First-principles data

* SrFeAlSe4 (P4/nbm): AM05 (remark: another spin order may be lower) magnetic moment 4.73 μB per formula unit
* Ti2V3N5 (P-6m2, No. 187): hybrid DFT (HSE06) (remark: another spin order may be lower) magnetic moment 2.04 μB/formula unit
* Co3Cu (P4/mmm, No. 123): DFT (r2SCAN) (remark: another spin order may be lower) total magnetic moment 5.44 μB/formula unit
* Ti7Tc3O20 (I4_1md, No. 109): r²SCAN+U (remark: the magnetic order is undecided) total magnetization 0.00 μB per formula unit
* Mn4Ni3Sb4 (P-43m, No. 215): DFT (r2SCAN) magnetic moment 16.36 μB per formula unit
* Ni5GeO4(BO3)2 (Pnma, No. 62): r²SCAN+U total magnetic moment 0.00 μB per formula unit
* NiMo2O7 (Pc, No. 7): r²SCAN+U+rVV10 total magnetic moment 0.00 μB per formula unit
* Y6IrO12 (R-3, No. 148): DFT (r2SCAN) magnetic moment 0.00 μB per formula unit
* Mn2Se3 (C2/m): r²SCAN+rVV10 total spin moment per formula unit 8.0 μB
* MnTi2GeO6 (R3): r²SCAN+U total magnetization 0.00 μB per formula unit
* Cr3ReO8 (Cmmm, No. 65): DFT (r2SCAN) total spin moment 9.0 μB/formula unit
* WMoC2 (Pmm2, No. 25): DFT (r2SCAN) net moment per formula unit 0.00 μB